Calculated properties

When SrNi₅Si₃ (Cmcm) is calculated with r2SCAN, the mean Bader charge (Sr) is 1.38 e, the mean Bader charge (Ni) is -0.40 e and the mean Bader charge (Si) is 0.21 e. We ran r2SCAN+U, at the ground state's structure on NaBa₄B₁₀O₁₈ClF₂ (P2₁/c) and found that its estimated depth of Ce³⁺'s 5d level below the conduction band is 1.71 eV. We ran r2SCAN on NiPdP (P4/nmm) and found that its volume is 13 Å³/atom. We ran SOGGA11 on Na₃HF₂ (P-3m1) and found that its formation energy is -1.7 eV/atom. When NaCu₂HfCl₈ (P-1) is calculated with r2SCAN+rVV10, the energy above hull is 33 meV/atom, the cohesive energy is 3.77 eV/atom, the density is 3.51 g/cm³ and the formation energy with spin-orbit coupling is -1.554 eV/atom. When a substitutional Ag impurity at the Hg site in Hg₂P₂O₇·2H₂O (P-1) (site 2i at 0.19 0.23 0.02) is calculated with DD-RSH-CAM, the transition level below conduction band (+1/0) is 5.16 eV, the transition level above valence band (0/-1) is 2.82 eV and the transition level below conduction band (0/-1) is 3.06 eV. We ran HSE06 on Rb₄PdAs₂S₈ (P-1) and found that its computed least direct gap is 2.87 eV and its computed band gap with spin-orbit coupling is 2.84 eV. When the 119Sn Mössbauer spectrum of La₆Al₂Sn (Immm) is calculated with r2SCAN, the mean isomer shift against CaSnO3 or SnO2 is 1.89 mm/s. We ran MS0 on NaSr₂Ta₃O₉ (P-3m1) and found that its density of states within about 0.4 eV of the Fermi level is 0.190 states/eV per atom. When Li₂CeI₆ (P-31m) is calculated with r2SCAN+rVV10, the energy above hull is 16 meV/atom, the cohesive energy is 3.14 eV/atom, the density is 4.69 g/cm³ and the formation energy with spin-orbit coupling is -1.324 eV/atom. When Na₅NdW₄O₁₆ (I4₁/a) is calculated with r2SCAN, the bulk over shear modulus is 2.44, the longitudinal sound speed is 3.89 km/s, the transverse sound speed is 2.01 km/s, the mean sound speed is 2.25 km/s, the Debye temperature is 273 K and the minimum lattice thermal conductivity is 0.73 W/(m K). When BaB₂O₄ (Imma) is calculated with r2SCAN, the distance to the next valence band is 0.09 eV.